Computed values

* Sc5Si3 (P63/mcm), Sc 2p core electrons, reference: scandium, in space group 194: DFT-r2SCAN BE relative to EF 398.42 eV, shift in binding energy 0.12 eV, initial-state contribution to the binding energy shift -0.05 eV, core-level shift due to final-state effects 0.17 eV
* Sc2RuIn (P4/mmm), Ru 3d core electrons, reference: ruthenium, in space group 194: DFT-r2SCAN BE relative to EF 279.29 eV, shift in binding energy -0.71 eV, initial-state contribution to the binding energy shift -0.96 eV, core-level shift due to final-state effects 0.25 eV
* Ta5N6 (P63/mcm), N 1s core level: DFT-HSE06 BE relative to EF 397.48 eV
* Pt5Al3 (Pbam), Pt 4f core electrons, reference: platinum, in space group 225: DFT-r2SCAN BE relative to EF 72.15 eV, shift in binding energy 1.08 eV, initial-state contribution to the binding energy shift 0.44 eV, core-level shift due to final-state effects 0.63 eV
* L21 Co2MnSn, Mn 2p core electrons, reference: ferromagnetic MnP, in space group 62: DFT-r2SCAN BE relative to EF 638.36 eV, shift in binding energy -0.34 eV, initial-state contribution to the binding energy shift -0.99 eV, core-level shift due to final-state effects 0.66 eV
* Sr7Nb6O21 (R-3), Sr 3d core electrons, reference: strontium, in space group 225: DFT-r2SCAN BE relative to EF 134.28 eV, shift in binding energy 0.08 eV, initial-state contribution to the binding energy shift -1.20 eV, core-level shift due to final-state effects 1.28 eV
* γ-Rh2Zn11, Rh 3d core electrons, reference: rhodium, in space group 225: DFT-r2SCAN BE relative to EF 306.63 eV, shift in binding energy -0.57 eV, initial-state contribution to the binding energy shift -0.86 eV, core-level shift due to final-state effects 0.28 eV
* CaAu2Ge2 (I4/mmm), Ge 3d core electrons, reference: germanium, in space group 227: DFT-r2SCAN BE relative to EF 29.14 eV, shift in binding energy -0.22 eV, initial-state contribution to the binding energy shift 0.12 eV, core-level shift due to final-state effects -0.34 eV
* tetragonal BaNi2P4, P 2p core electrons, reference: CoP, in space group 62: DFT-r2SCAN BE relative to EF 128.91 eV, shift in binding energy -0.59 eV, initial-state contribution to the binding energy shift -0.69 eV, core-level shift due to final-state effects 0.10 eV
* NbNiGe (Pnma), Nb 3d core electrons, reference: niobium, in space group 229: DFT-r2SCAN BE relative to EF 203.41 eV, shift in binding energy 1.11 eV, initial-state contribution to the binding energy shift 1.22 eV, core-level shift due to final-state effects -0.11 eV
* A15 Mo3Al (Pm-3n), Al 2p core level, reference: aluminium, in space group 225: DFT-r2SCAN BE relative to EF 71.61 eV, shift in binding energy -1.09 eV, initial-state contribution to the binding energy shift -1.52 eV, core-level shift due to final-state effects 0.42 eV
* tetragonal V5Si3, Si 2p core electrons, reference: silicon, in space group 227: DFT-r2SCAN BE relative to EF 98.32 eV, shift in binding energy -0.47 eV, initial-state contribution to the binding energy shift -0.27 eV, core-level shift due to final-state effects -0.20 eV